magnesium silicon nitride (MgSiN₂) (space group P6̄m2)
functional: r2SCAN+D3(BJ)
conventional cell volume: 51.06 Å³
number of atoms in the cell: 4
volume per atom: 12.77 Å³

L12 scandium trialuminide (space group Pm3̄m)
functional: SCAN
cell volume V: 67.92 Å³
number of atoms in the cell: 4
volume per atom: 16.98 Å³

Co₂Pd₃GeSb (space group Fd3̄m)
functional: DFT-PBE
unit-cell volume: 1790 Å³
number of formula units Z: 16

Rb₂PbHgBr₆ (space group Fm3̄m)
functional: r2SCAN+rVV10
unit cell volume (Z = 4): 1470 Å³

AgMg2AlS4 (space group I-42m)
functional: DFT-HSE06
volume of the conventional unit cell: 353.1 Å³
number of formula units Z: 2

HfCo₂ (space group Fd3̄m)
functional: PET-OMat-S (machine-learned potential)
volume of the conventional unit cell: 323.0 Å³
number of formula units Z: 8

K₂P₂S₆ (space group Immm)
functional: r2SCAN+rVV10
unit cell volume (20 atoms): 503.4 Å³

Ag2Au5Ga (space group Pbam)
functional: DFT-r2SCAN
volume of the unit cell (16 atoms): 276.6 Å³

ordered Hg₀.₅Cd₀.₅Te (space group R3m)
functional: HSE06+D3
volume of the unit cell (hexagonal axes, 12 atoms): 401.3 Å³

Zn₂PbAs₂ (space group P3̄m1)
functional: DFT-r2SCAN
unit cell volume: 110.9 Å³
number of atoms in the cell: 5

BaSc₂Ag₃ (space group P4/mmm)
functional: DFT-r2SCAN
volume of the conventional unit cell (6 atoms): 141.2 Å³
volume per atom: 23.54 Å³

grumiplucite (HgBi2S4) (space group C2/m)
functional: DFT-r2SCAN
cell volume V (28 atoms): 734.8 Å³